Simulation summary

DFT-r2SCAN gives tetragonal YMo2N5 (P4/mmm, #123) a conventional cell volume of 111.2 Å³, a number of atoms in the cell of 8 and a volume per atom of 13.90 Å³. DFT-PBE gives SrSnS3 (Pnma) a conventional cell volume (20 atoms) of 467.0 Å³ and a volume per atom of 23.35 Å³. DFT-PBEsol gives CsBiSSe (R3m) a conventional cell volume (hexagonal axes) of 375.5 Å³, a number of formula units Z of 3 and a volume per atom of 31.29 Å³. r2SCAN+rVV10 predicts that tetragonal SrMnBi2 (I-4m2, #119) has a conventional cell volume of 477.5 Å³ and a number of formula units Z of 4.